First-principles data

HZO in Pc, Ta_Hf-Y_Hf complex, ordered arrangement of the alloy atoms by DFT-r2SCAN (remark: some electrons of Ta_Hf–Y_Hf(-4) may be the host's own; some electrons of Ta_Hf–Y_Hf(-5) may be the host's own; Ta_Hf–Y_Hf(-5) may not be converged) → (-5/-4) CTL above the VBM 4.67 eV
hexagonal Ga2Pd4LaCa in P-6m2 by r2SCAN+SOC (remark: doubtful: it includes the strain energy of another functional's geometry) → ΔHf -0.81 eV/atom